First-principles data

TlSe-type TlInSe₂
functional: r²SCAN
unit-cell volume (16 atoms): 461.6 Å³
volume per atom: 28.85 Å³

α-MgH₂
functional: r²SCAN
cell volume V: 59.77 Å³
number of atoms in the cell: 6

Cu2Zn2Ga3P5 (I-4m2)
functional: r²SCAN
cell volume: 425.5 Å³
number of atoms in the cell: 24

anti-NiAs-type NbN
functional: GGA-PBEsol
unit cell volume: 42.07 Å³
number of atoms in the cell: 4

CoPd (P3m1)
functional: GGA-PBEsol
volume of the unit cell (Z = 2): 50.76 Å³

Mg3Ag4Zn4 (I4/mmm)
functional: r²SCAN
conventional cell volume: 363.7 Å³
number of formula units Z: 2
volume per atom: 16.53 Å³

Pr₃Pd₂PtAl₃ (P6̄2m)
functional: r²SCAN
unit-cell volume: 193.3 Å³
number of formula units Z: 1

Na2ZnTe2 (Ibam)
functional: r2SCAN+rVV10
unit-cell volume: 564.6 Å³
number of formula units Z: 4

YPd₅Sn (Pnma)
functional: r2SCAN+rVV10
cell volume V (Z = 4): 492.5 Å³

Ru₅IrNi₃ (P31m)
functional: r2SCAN+rVV10
unit-cell volume: 114.2 Å³
number of formula units Z: 1

NiSn(BO₃)₂ (R3̄)
functional: r2SCAN+U
cell volume V (hexagonal axes, Z = 3): 284.1 Å³

WMo₂Ni (P4/mmm)
functional: GGA-PBEsol
cell volume V: 56.58 Å³
number of atoms in the cell: 4

Zn₃Al₂Si₃P₈ (I4̄3m)
functional: LAK
cell volume V: 1276 Å³
number of atoms in the cell: 64

La₂MnCo₃P₄ (P4̄m2)
functional: GGA-PBEsol
volume of the unit cell (Z = 1): 146.1 Å³

Mo4SSe7 (Cm)
functional: PBE+D3(BJ)
unit cell volume: 466.4 Å³
number of formula units Z: 2

ordered Sc₂CS₀.₅Te₀.₅ (Amm2)
functional: PET-OMAD-S (machine-learned potential)
unit cell volume (16 atoms): 259.7 Å³